First-principles data

Formula  Space group  Case  Method  Result
C18H26CuN4O4S2  P-1, triclinic  -  r2SCAN+rVV10  volume 8.8 Å³ per atom
ZnHg2Te3  Cc, monoclinic  -  r2SCAN+rVV10  density 7.28 g/cm³; energy above competing phases 5 meV/atom; cohesive energy 2.06 eV/atom
PdMgP  P-62m, hexagonal  -  DFT (r2SCAN)  permittivity at 633 nm (ε1) 3.7; permittivity at 633 nm (ε2) 4.8
CuFeMn2N  P4/mmm, tetragonal  -  DFT (r2SCAN)  interband ε2 (0.5 eV) 28; interband ε2 (0.75 eV) 30; interband ε2 (1 eV) 26; interband ε2 (1.25 eV) 19; interband ε2 (1.5 eV) 17; interband ε2 (2 eV) 16
Ba4Ni  Fdd2  +2% biaxial strain in the (001) plane  DFT (r2SCAN)  lattice constant a 15.18 Å; lattice constant b 15.55 Å; lattice constant c 9.002 Å; density 3.800 g/cm³; longest distance from Ni to its first shell of neighbours 3.219 Å; strain normal to the (001) plane -1.388 %
Mo7W5  P2/m, monoclinic  +1% biaxial strain in the (001) plane  DFT (r2SCAN)  lattice constant a 5.527 Å; lattice constant b 4.523 Å; lattice constant c 7.677 Å; density 13.76 g/cm³; mean distance to the nearest neighbour 2.717 Å; shortest distance from Mo to its first shell of neighbours 2.716 Å
Gd2C3N6  R-3c, rhombohedral  -  DFT (r2SCAN)  distance to the next valence band of its spin 0.00 eV
NbV2Rh  Ama2  -  DFT (r2SCAN)  states at the Fermi level 0.57 per eV per atom